Calculated properties

Compound & Symmetry & Case & Method & Remark & Result & measured \\
\hline
La₃Zn₂ & I4/mmm, #139 & - & DFT-r2SCAN & metallic, and in good metals electrons carry most of the heat & electronic thermal conductivity by Wiedemann Franz at 300 K (PBEsol) 9.0 W/(m K); bulk over shear modulus 1.61; longitudinal sound speed 3.33 km/s; transverse sound speed 1.94 km/s; mean sound speed 2.15 km/s; Debye temperature 209 K; minimum lattice thermal conductivity 0.43 W/(m K) & - \\
MgHf₃N₄ & Pm3̄m, #221 & - & DFT-r2SCAN & metallic, and in good metals electrons carry most of the heat & electronic thermal conductivity by Wiedemann Franz at 300 K 45 W/(m K); bulk over shear modulus 1.36; longitudinal sound speed 6.74 km/s; transverse sound speed 4.11 km/s; mean sound speed 4.53 km/s; Debye temperature 602 K; minimum lattice thermal conductivity 1.7 W/(m K) & - \\
C40 NbSi₂ & - & at T = 300 K & DFT-r2SCAN & metallic, and in good metals electrons carry most of the heat; the lattice part leaves out scattering by electrons, so may be too high & electronic thermal conductivity by Wiedemann Franz at 300 K 24 W/(m K); lattice thermal conductivity (a) 22 W/(m K); lattice thermal conductivity (b) 22 W/(m K); lattice thermal conductivity (c) 27 W/(m K) & thermal conductivity 16.6 W/(m K) (293 K) \\
ScZrRuCu & P4mm & - & DFT-r2SCAN & metallic, and in good metals electrons carry most of the heat & electronic thermal conductivity by Wiedemann Franz at 300 K 25 W/(m K); bulk over shear modulus 2.36; longitudinal sound speed 5.29 km/s; transverse sound speed 2.75 km/s; mean sound speed 3.08 km/s; Debye temperature 356 K; minimum lattice thermal conductivity 0.90 W/(m K) & - \\
Zr10Ga6C & P-31m & - & DFT-r2SCAN & metallic, and in good metals electrons carry most of the heat & electronic thermal conductivity by Wiedemann Franz at 300 K 5.2 W/(m K); bulk over shear modulus 1.73; longitudinal sound speed 5.53 km/s; transverse sound speed 3.16 km/s; mean sound speed 3.51 km/s; Debye temperature 390 K; minimum lattice thermal conductivity 0.92 W/(m K) & - \\
Au₄Al₃ & I4/mmm, #139 & - & DFT-r2SCAN & metallic, and in good metals electrons carry most of the heat & electronic thermal conductivity by Wiedemann Franz at 300 K 40 W/(m K); bulk over shear modulus 3.58; longitudinal sound speed 3.77 km/s; transverse sound speed 1.70 km/s; mean sound speed 1.91 km/s; Debye temperature 224 K; minimum lattice thermal conductivity 0.61 W/(m K) & - \\
Y₄Rh₇Sn₆ & Im3̄m, #229 & - & DFT-r2SCAN & metallic, and in good metals electrons carry most of the heat & electronic thermal conductivity by Wiedemann Franz at 300 K 19 W/(m K); bulk over shear modulus 1.76; longitudinal sound speed 5.01 km/s; transverse sound speed 2.85 km/s; mean sound speed 3.16 km/s; Debye temperature 349 K; minimum lattice thermal conductivity 0.82 W/(m K) & - \\
Ag₂CuAl & P4mm, #99 & - & DFT-r2SCAN & metallic, and in good metals electrons carry most of the heat & electronic thermal conductivity by Wiedemann Franz at 300 K 130 W/(m K); bulk over shear modulus 3.10; longitudinal sound speed 4.47 km/s; transverse sound speed 2.12 km/s; mean sound speed 2.39 km/s; Debye temperature 288 K; minimum lattice thermal conductivity 0.79 W/(m K) & - \\